DFT results

At the r2SCAN+rVV10 level, RaGa2Br8 (space group C2/m, #12) shows a principal EFG component Vzz at the Ra site of -20.8 ×10²¹ V/m², an EFG asymmetry parameter η at the Ra site of 0.12, a principal EFG component Vzz at the Ga site of -1.63 ×10²¹ V/m², an EFG asymmetry parameter η at the Ga site of 0.68, a size of the Ga NMR quadrupolar coupling CQ of 6.72 MHz and a highest zero-field quadrupole resonance frequency of the Ga nuclei of 3.61 MHz.
According to DFT-r2SCAN, Mg2InTaN4 (space group I-42m, #121) has a principal EFG component Vzz at the N site of 3.28 ×10²¹ V/m², an EFG asymmetry parameter η at the N site of 0.23, a size of the N NMR quadrupolar coupling CQ of 1.62 MHz and a highest zero-field quadrupole resonance frequency of the N nuclei of 1.31 MHz.
According to r2SCAN+rVV10, C7H9NO6S (space group P-1) has a principal EFG component Vzz at the N site of 2.79 ×10²¹ V/m², an EFG asymmetry parameter η at the N site of 0.36, a size of the N NMR quadrupolar coupling CQ of 1.38 MHz, a highest zero-field quadrupole resonance frequency of the N nuclei of 1.16 MHz, a principal EFG component Vzz at the S site of 4.79 ×10²¹ V/m² and an EFG asymmetry parameter η at the S site of 0.34.
According to DFT-r2SCAN, Li6TeO6 (space group R-3, #148) has a principal EFG component Vzz at the Li site of -0.168 ×10²¹ V/m², an EFG asymmetry parameter η at the Li site of 0.29, a size of the Li NMR quadrupolar coupling CQ of 0.162 MHz, a highest zero-field quadrupole resonance frequency of the Li nuclei of 0.082 MHz, a principal EFG component Vzz at the Te site of 0.92 ×10²¹ V/m² and an EFG asymmetry parameter η at the Te site of 0.00.
At the DFT-r2SCAN level, Mn2Pd4Cu3 (space group C2/m, #12) shows a principal EFG component Vzz at the Mn site of 1.67 ×10²¹ V/m², an EFG asymmetry parameter η at the Mn site of 0.77, a size of the Mn NMR quadrupolar coupling CQ of 13.3 MHz and a highest zero-field quadrupole resonance frequency of the Mn nuclei of 3.66 MHz.
At the r2SCAN+rVV10 level, C6H15BaO13P3 (space group P-1) shows a principal EFG component Vzz at the Ba site of 4.98 ×10²¹ V/m², an EFG asymmetry parameter η at the Ba site of 0.99, a size of the Ba NMR quadrupolar coupling CQ of 28.4 MHz and a highest zero-field quadrupole resonance frequency of the Ba nuclei of 16.3 MHz.
According to DFT-r2SCAN, Ti2Sn (space group P63/mmc, #194) has a principal EFG component Vzz at the Sn site of 3.52 ×10²¹ V/m² and an EFG asymmetry parameter η at the Sn site of 0.00.
According to DFT-r2SCAN, CaNiAlSi2 (space group I-4m2, #119) has a principal EFG component Vzz at the Ca site of 0.17 ×10²¹ V/m², an EFG asymmetry parameter η at the Ca site of 0.00, a size of the Ca NMR quadrupolar coupling CQ of 0.170 MHz, a highest zero-field quadrupole resonance frequency of the Ca nuclei of 0.037 MHz, a principal EFG component Vzz at the Ni site of -0.49 ×10²¹ V/m² and an EFG asymmetry parameter η at the Ni site of 0.00.
According to DFT-r2SCAN, FrZnF3 (space group Pm-3m) has a principal EFG component Vzz at the Fr site of 0.00 ×10²¹ V/m², a principal EFG component Vzz at the Zn site of 0.00 ×10²¹ V/m², a principal EFG component Vzz at the F site of 11.9 ×10²¹ V/m² and an EFG asymmetry parameter η at the F site of 0.00.
At the DFT-r2SCAN level, Ca2Au3Si (space group Cm, #8) shows a principal EFG component Vzz at the Si site of 1.65 ×10²¹ V/m² and an EFG asymmetry parameter η at the Si site of 0.68.
At the DFT-r2SCAN level, Sr3RhCu (space group P21/m, #11) shows a principal EFG component Vzz at the Rh site of 2.50 ×10²¹ V/m², an EFG asymmetry parameter η at the Rh site of 0.78, a principal EFG component Vzz at the Cu site of -3.70 ×10²¹ V/m², an EFG asymmetry parameter η at the Cu site of 0.48, a size of the Cu NMR quadrupolar coupling CQ of 19.7 MHz and a highest zero-field quadrupole resonance frequency of the Cu nuclei of 10.2 MHz.
At the r2SCAN+rVV10 level, RbPbBeBr5 (space group C2/c, #15) shows a principal EFG component Vzz at the Be site of -0.036 ×10²¹ V/m², an EFG asymmetry parameter η at the Be site of 0.25, a size of the Be NMR quadrupolar coupling CQ of 0.045 MHz and a highest zero-field quadrupole resonance frequency of the Be nuclei of 0.023 MHz.
At the DFT-r2SCAN level, HeSiO2 (space group R-3c) shows a principal EFG component Vzz at the He site of 0.007 ×10²¹ V/m², an EFG asymmetry parameter η at the He site of 0.00, a principal EFG component Vzz at the Si site of -0.029 ×10²¹ V/m² and an EFG asymmetry parameter η at the Si site of 0.00.
At the DFT-r2SCAN level, Ag6SiO4(SeO4) (space group I41/amd, #141) shows a principal EFG component Vzz at the Si site of -0.06 ×10²¹ V/m², an EFG asymmetry parameter η at the Si site of 0.00, a principal EFG component Vzz at the Se site of 0.93 ×10²¹ V/m² and an EFG asymmetry parameter η at the Se site of 0.00.
According to DFT-r2SCAN, CuZn2GeSe4 (space group I-42m, #121) has a principal EFG component Vzz at the Se site of 14.8 ×10²¹ V/m² and an EFG asymmetry parameter η at the Se site of 0.50.
At the DFT-r2SCAN level, TiV2Cr2 (space group Cmcm) shows a principal EFG component Vzz at the Ti site of -1.04 ×10²¹ V/m², an EFG asymmetry parameter η at the Ti site of 0.97, a size of the Ti NMR quadrupolar coupling CQ of 6.22 MHz and a highest zero-field quadrupole resonance frequency of the Ti nuclei of 1.20 MHz.
According to DFT-r2SCAN, monoclinic AgSCN has a principal EFG component Vzz at the Ag site of -17.1 ×10²¹ V/m², an EFG asymmetry parameter η at the Ag site of 0.36, a principal EFG component Vzz at the C site of -2.91 ×10²¹ V/m², an EFG asymmetry parameter η at the C site of 0.04, a principal EFG component Vzz at the N site of -3.39 ×10²¹ V/m² and an EFG asymmetry parameter η at the N site of 0.36.
According to r2SCAN+U, Ni2Fe3V(PO4)6 (space group R3, #146) has a principal EFG component Vzz at the V site of 0.57 ×10²¹ V/m², an EFG asymmetry parameter η at the V site of 0.00, a size of the V NMR quadrupolar coupling CQ of 0.722 MHz and a highest zero-field quadrupole resonance frequency of the V nuclei of 0.155 MHz.
According to DFT-r2SCAN, CdSbAsO6 (space group P-31c, #163) has a principal EFG component Vzz at the Cd site of -2.36 ×10²¹ V/m², an EFG asymmetry parameter η at the Cd site of 0.00, a principal EFG component Vzz at the Sb site of 6.52 ×10²¹ V/m², an EFG asymmetry parameter η at the Sb site of 0.00, a size of the Sb NMR quadrupolar coupling CQ of 85.6 MHz and a highest zero-field quadrupole resonance frequency of the Sb nuclei of 25.7 MHz.
At the DFT-r2SCAN level, FeIr2Cu (space group C2/m, #12) shows a principal EFG component Vzz at the Fe site of -5.59 ×10²¹ V/m², an EFG asymmetry parameter η at the Fe site of 0.91, a principal EFG component Vzz at the Cu site of -3.37 ×10²¹ V/m², an EFG asymmetry parameter η at the Cu site of 0.15, a size of the Cu NMR quadrupolar coupling CQ of 17.9 MHz and a highest zero-field quadrupole resonance frequency of the Cu nuclei of 9.00 MHz.
According to DFT-r2SCAN, Ta2CrB6 (space group P6/mmm, #191) has a principal EFG component Vzz at the Ta site of 9.39 ×10²¹ V/m², an EFG asymmetry parameter η at the Ta site of 0.00, a size of the Ta NMR quadrupolar coupling CQ of 720 MHz, a highest zero-field quadrupole resonance frequency of the Ta nuclei of 154 MHz, a principal EFG component Vzz at the Cr site of 3.05 ×10²¹ V/m² and an EFG asymmetry parameter η at the Cr site of 0.00.
According to DFT-r2SCAN, La2Ni3ZnGe4 (space group P-4m2, #115) has a principal EFG component Vzz at the La site of 4.92 ×10²¹ V/m², an EFG asymmetry parameter η at the La site of 0.60, a size of the La NMR quadrupolar coupling CQ of 24.5 MHz, a highest zero-field quadrupole resonance frequency of the La nuclei of 5.05 MHz, a principal EFG component Vzz at the Zn site of -1.92 ×10²¹ V/m² and an EFG asymmetry parameter η at the Zn site of 0.00.
At the r2SCAN+rVV10 level, BiCdSe2I (space group C2/m, #12) shows a principal EFG component Vzz at the Bi site of -31.9 ×10²¹ V/m², an EFG asymmetry parameter η at the Bi site of 0.08, a size of the Bi NMR quadrupolar coupling CQ of 326 MHz, a highest zero-field quadrupole resonance frequency of the Bi nuclei of 54.2 MHz, a principal EFG component Vzz at the I site of -23.4 ×10²¹ V/m² and an EFG asymmetry parameter η at the I site of 0.00.
According to r2SCAN+rVV10, Rb2MnSnS4 (space group I-4) has a principal EFG component Vzz at the Mn site of 5.85 ×10²¹ V/m², an EFG asymmetry parameter η at the Mn site of 0.00, a size of the Mn NMR quadrupolar coupling CQ of 46.7 MHz, a highest zero-field quadrupole resonance frequency of the Mn nuclei of 14.0 MHz, a principal EFG component Vzz at the Sn site of 6.08 ×10²¹ V/m² and an EFG asymmetry parameter η at the Sn site of 0.00.